Calculated properties

Task: estimate the r2SCAN+SOC result for a neutral tantalum antisite on the zinc site (Ta_{Zn}) in TaZnAl2 (space group No. 123) (32-atom host supercell).
Answer: density of states within about 0.4 eV of the Fermi level 0.368 states/eV per atom

Task: estimate the r2SCAN meta-GGA result for Zr2WIn (space group No. 123).
Answer: resistivity times mean free path along worst axis 22.5 ×10⁻¹⁶ Ω m²